DFT results

Formula  Symmetry  Case  Theory  Remark  Result
CoNiCu2  R3m  -  PBEsol  -  bulk modulus 195 GPa
La3ZnIn  Cmcm, orthorhombic  -  r²SCAN  -  plasma frequency 2.78 eV; rms Fermi velocity 3.46 ×10⁵ m/s; resistivity times mean free path 23.6 ×10⁻¹⁶ Ω m²; lowest plasma frequency 1.92 eV; highest plasma frequency 3.28 eV; resistivity times mean free path along best axis 17.6 ×10⁻¹⁶ Ω m²
NbMo8  I4/mmm, tetragonal  -  r²SCAN  -  reflectance (450 nm) 59 %; reflectance (550 nm) 58 %; reflectance (633 nm) 61 %; reflectance (650 nm) 62 %
C8H8O2  P2_1/c, monoclinic  hydrogen vacancy, site 4e at 0.39 0.67 0.68  HSE06  -  transition level above valence band (+1/0) 1.36 eV; transition level below conduction band (+1/0) 2.33 eV; transition level above valence band (0/-1) 2.03 eV; transition level below conduction band (0/-1) 1.66 eV
C19H24N4O2  P1, triclinic  -  r2SCAN+rVV10 shifted to the HSE06 gap  -  refractive index at 589 nm (at 45° from a) 1.60; refractive index at 589 nm (at 29° from b) 1.77; refractive index at 589 nm (at 50° from c) 1.84
Sr4O(SeO3)Se2  Pm  -  r²SCAN  -  elastic constant (C44) 29.7 GPa; elastic constant (C55) 20.1 GPa; elastic constant (C66) 15.9 GPa; elastic constant (C15) -2.2 GPa; elastic constant (C25) 1.3 GPa; elastic constant (C35) -4.6 GPa
Fm-3m Cu(111) on Pbcn V2C(010)  -  -  r2SCAN+rVV10  -  work of separation 3.66 J/m²; shortest distance across 2.03 Å; contact potential 1.28 eV
Mg5BeS3Te3  Cm, monoclinic  -  PBEsol  -  formation energy -1.0 eV per atom
MnGe2O6  P4_2/mnm, tetragonal  -  r2SCAN+U  -  electron mass (in the ab plane) 0.51 m_e; electron mass (along c) 32 m_e
HfZr6Bi2  P-62m  -  r²SCAN  -  width of hyperbolic range 0.00 eV; mean interband ε2 from 800 to 2500 nm 44
CdAlInS4  I-4, tetragonal  -  r²SCAN  -  hole mass (harmonic mean over directions) 0.785 m_e; highest zone-centre vibration of the computed cell 442.9 cm⁻¹; energy of mixing from CdIn2S4 and CdAl2S4 in the I4/m structure 4.116 meV/atom
Au2SeSO8  P-4, tetragonal  -  MACE-MPA-0 (machine-learned potential)  -  highest zone-centre vibration of the computed cell 916.1 cm⁻¹; energy of mixing from AuSO4 and AuSeO4 in the I-4 structure 0.337 meV/atom
ZnIr2Se4  Fd-3m, cubic  electrons  r2SCAN with spin–orbit coupling  The undoped crystal's own electrons and holes change the coefficient by 10 μV/K or more up to 10¹⁹ per cm³ at 900 K, and the second set's often at heavier doping and lower temperature too. Those values hang on the gap, and on giving electrons and holes the same relaxation time. r2SCAN usually makes a gap too narrow. HSE06 gives these bands a gap of 1.59 eV  Seebeck coefficient at 300 K (doping 1e+18 per cm³) -497 μV/K; Seebeck coefficient at 300 K (doping 1e+19 per cm³) -302 μV/K; Seebeck coefficient at 300 K (doping 1e+20 per cm³) -131 μV/K; Seebeck coefficient at 300 K (doping 1e+21 per cm³) -55 μV/K
C32H36FeN4  P-1  -  r2SCAN+rVV10  -  electron density of states mass 3.9 m_e; effective density of conduction states at 300 K 1.9e+20 per cm³; distance to the next conduction band of its spin 0.91 eV; distance to the conduction bottom of the other spin 0.00 eV; hole mass 49 m_e; hole density of states mass 11 m_e
TiMo3S2Te6  P3m1  neutral S vacancy (site 1 of 2), 36-atom cell  r2SCAN+rVV10  doubtful: a reported test of magnetic order or of stability may not show what is said of it  mean outward shift of the defect site's first shell of neighbours 0.505 Å; largest shift of a host atom 1.699 Å
strontium metaphosphate  P2_1/c, monoclinic  at 600 K  r²SCAN  -  lattice thermal conductivity 1.2 W/(m K); isotopically pure lattice thermal conductivity 1.2 W/(m K); lattice thermal conductivity in 100 nm grains 1.1 W/(m K); lattice thermal diffusivity 0.48 mm²/s; isochoric heat capacity 2.48 MJ/(m³ K); heat capacity weighted anharmonic linewidth percent of frequency 6.4
Ba2TeO5  C2/c, monoclinic  -  r²SCAN  -  energy above hull 38 meV/atom; cohesive energy 4.83 eV/atom; density 6.27 g/cm³; formation energy with spin-orbit coupling -2.252 eV/atom
PbS  Cmcm  electrons  r2SCAN with spin–orbit coupling  The undoped crystal's own electrons and holes change the coefficient by 10 μV/K or more up to 10¹⁸ per cm³ at 900 K, and the second set's often at heavier doping and lower temperature too. Those values hang on the gap, and on giving electrons and holes the same relaxation time. r2SCAN usually makes a gap too narrow. HSE06 gives these bands a gap of 1.29 eV  Seebeck coefficient at 300 K (doping 1e+18 per cm³) -506 μV/K; Seebeck coefficient at 300 K (doping 1e+19 per cm³) -320 μV/K; Seebeck coefficient at 300 K (doping 1e+20 per cm³) -160 μV/K; Seebeck coefficient at 300 K (doping 1e+21 per cm³) -46 μV/K
Ba3CrNb2O9  P-3m1  at 300 K  r2SCAN+U  -  cubic forces at classical thermal displacements percent of harmonic 14; four phonon percent of heat carrying phonons scattering 3; tunnelling percent of conductivity 5
Mn3WO6  R-3  neutral W vacancy, W-rich  r²SCAN  -  formation energy 4.8 eV
NaAgGa2Te4  I-4, tetragonal  -1.5% biaxial strain in the (001) plane  PET-OMat-S (machine-learned potential)  -  lowest optical phonon at the zone centre (negative if imaginary) 24.73 cm⁻¹
HoPtAs  P6_3/mmc, hexagonal  -  r²SCAN  -  mean interband ε2 from 800 to 2500 nm 23
La6CoPt2Br3  C2/m, monoclinic  -  r2SCAN+rVV10  -  field gradient Vzz (Co) -0.71 ×10²¹ V/m²; field gradient's asymmetry (Co) 0.23; quadrupole coupling size (Co) 7.25 MHz; highest NQR line (Co) 1.54 MHz
PtP2O6  Pmna, orthorhombic  electrons  HSE06 with spin–orbit coupling  -  Seebeck coefficient at 600 K (doping 1e+18 per cm³) -765 μV/K; Seebeck coefficient at 600 K (doping 1e+19 per cm³) -567 μV/K; Seebeck coefficient at 600 K (doping 1e+20 per cm³) -368 μV/K; Seebeck coefficient at 600 K (doping 1e+21 per cm³) -173 μV/K
Cd3PbSn2S6  Pm, monoclinic  -  PET-MAD-S 1.6 (machine-learned potential)  -  volume 23 Å³ per atom
MgIrSbS3  P2_1, monoclinic  -  HSE06, on the structure from r2SCAN+rVV10, of the electrons alone, at long wavelengths  -  birefringence in HSE06 0.120; refractive index in HSE06 3.181
CuAs7PS7Br  P2_1/c, monoclinic  -  r2SCAN+rVV10  -  energy above hull 2 meV/atom; cohesive energy 3.28 eV/atom; density 3.48 g/cm³
NaTlNpCl5  C2/c, monoclinic  -  r2SCAN+rVV10  -  hole mass (at 4° from c) 5.2 m_e; hole mass (at 4° from the normal to the bc plane) 34 m_e
stetindite (cerium(IV) orthosilicate)  -  oxygen interstitial, in the growth that favours it most  r2SCAN with HSE06 band edges  -  formation energy with Fermi level at valence band top (charge +2) 1.30 eV; formation energy with Fermi level at valence band top (charge +1) 1.79 eV; formation energy with Fermi level at valence band top (charge 0) 2.81 eV; formation energy with Fermi level at valence band top (charge -1) 5.75 eV; formation energy with Fermi level at valence band top (charge -2) 8.49 eV
MnBO3  C2/c, monoclinic  neutral boron vacancy, B-rich  r2SCAN+U  -  change of net moment -3 μB
Rb3Sc2TiTe6  C2/m, monoclinic  -  r2SCAN+rVV10 shifted to the HSE06 gap  -  refractive index at 589 nm (perpendicular to the ab plane) 2.68; refractive index at 589 nm (at 13° from b) 3.26; refractive index at 589 nm (at 13° from a) 3.31
CaFeSnF6  P42nm  -  r2SCAN+U  -  theoretical least direct gap 3.55 eV; theoretical band gap with spin-orbit coupling 3.42 eV